With DFT (PBEsol), we obtain for O8Pd3 (R-3) (remark: doubtful: two programs disagree under PBEsol) a formation energy per atom of -0.2 eV per atom. Calculations on MnRh3Zr4 (Im-3m) with DFT (r2SCAN) yield a formation energy per atom of -0.6 eV per atom. Calculations on Ag8ScZn2 (C2/m) with DFT (r2SCAN) yield a formation energy per atom of -0.1 eV per atom. Calculations on HfTa3C3Si (R3m) with DFT-LDA (remark: doubtful: it includes the strain energy of another functional's geometry) yield a formation energy per atom of -0.7 eV per atom. Calculations on Fr3SeTe (P-6) with r2SCAN+rVV10 yield a formation energy per atom of -1.2 eV per atom. Calculations on higher manganese silicide Mn4Si7 with DFT (r2SCAN) yield a formation energy per atom of -0.2 eV per atom. Measurements on Mn4Si7 (P-4c2) find a formation enthalpy of -308.5 kJ/mol (298 K). Calculations on Al2Ga3P4Sb (Imm2) with DFT (r2SCAN) yield a formation energy per atom of -0.5 eV per atom. With r2SCAN+rVV10, we obtain for P4S6 (P21/m) a formation energy per atom of -0.2 eV per atom. Measurements on P2S3 (phase not stated) find a formation enthalpy of -19.2 kcal/mol, or -0.167 eV/atom (298 K). With DFT (r2SCAN), we obtain for hexagonal dicobalt germanide a formation energy per atom of 0.1 eV per atom. With r2SCAN+rVV10, we obtain for AlCo4GaGeIn (Pmm2) a formation energy per atom of -0.1 eV per atom. Calculations on CuAsO2 (P-1) with r2SCAN+rVV10 yield a formation energy per atom of -0.9 eV per atom. With r2SCAN+rVV10, we obtain for AgBiBr6Li2 (C2) a formation energy per atom of -1.1 eV per atom.